Simulation summary

r²SCAN gives Li4NH (P3m1) a cell volume (12 atoms) of 132.1 Å³.
PET-OMat-S (machine-learned potential) gives ordered Ge2.5Si0.5N4 (Pm) a unit cell volume of 172.7 Å³ and a number of atoms in the cell of 14.
LDA gives Cr2WTa (Fm-3m) a unit cell volume (Z = 4) of 216.7 Å³ and a volume per atom of 13.55 Å³.
r2SCAN+U predicts that MoFeO4 (P2/c) has a conventional cell volume (12 atoms) of 133.3 Å³.
PBE+U predicts that V3Tl2O8 (P4bm) has a unit cell volume (Z = 2) of 468.0 Å³.
r²SCAN gives Mn3C (Pnma) a conventional cell volume of 171.7 Å³ and a number of atoms in the cell of 16.
r2SCAN+U predicts that Mo3ScO6 (Ia-3) has a unit cell volume (Z = 8) of 986.4 Å³.
GGA-PBEsol predicts that MgPd4Zn3 (P4/mmm) has a unit-cell volume of 112.6 Å³ and a number of formula units Z of 1.
r²SCAN predicts that Mn2Co3Ga (Cmmm) has a volume of the conventional unit cell (Z = 4) of 283.2 Å³.
PET-OMAD-S (machine-learned potential) predicts that Al5CuTa2 (P4/mmm) has a unit cell volume (Z = 1) of 122.7 Å³.
r²SCAN predicts that Au2Mg9Sr (I41/amd) has a unit cell volume (48 atoms) of 1092 Å³.
MS-B86bl gives AlCo5 (P4/mmm) a conventional cell volume (Z = 1) of 67.27 Å³.
r²SCAN gives Al5Mg2Y (I4/mmm) a unit cell volume (16 atoms) of 305.8 Å³.
SevenNet-0 (machine-learned potential) gives ordered Cd0.5Hg0.5Se0.5Te0.5 (Pmm2) a volume of the conventional unit cell of 134.2 Å³ and a number of atoms in the cell of 4.
r2SCAN+U gives Sn4Cu3SrO12 (Im-3) a conventional cell volume (40 atoms) of 456.0 Å³.
PET-OMAD-S+D3(BJ) (machine-learned potential) gives AlAgS2 (Pna21) a conventional cell volume of 321.6 Å³ and a number of formula units Z of 4.
r²SCAN predicts that ThIrBi (F-43m) has a unit cell volume (Z = 4) of 318.3 Å³ and a volume per atom of 26.52 Å³.
r²SCAN predicts that CoLuH3 (Cmcm) has a volume of the conventional unit cell (Z = 4) of 172.4 Å³.
r²SCAN gives Na2CdCl4 (Imma) a unit cell volume (28 atoms) of 731.1 Å³ and a volume per atom of 26.11 Å³.
GGA-PBEsol gives NaLaCd4P4 (P2/m) a cell volume V of 222.6 Å³ and a number of formula units Z of 1.
AM05 predicts that HgK4As2 (R-3m) has a unit cell volume (hexagonal axes) of 794.4 Å³ and a number of atoms in the cell of 21.
SevenNet-0 (machine-learned potential) predicts that Ni2SrGe2 (I4/mmm) has a unit cell volume of 181.2 Å³ and a number of atoms in the cell of 10.
SevenNet-0 (machine-learned potential) gives IrMn3Ti4 (Pmmm) a conventional cell volume of 109.5 Å³ and a number of formula units Z of 1.
HSE predicts that NiRb2Cl5 (I4mm) has a unit cell volume of 494.7 Å³ and a number of formula units Z of 2.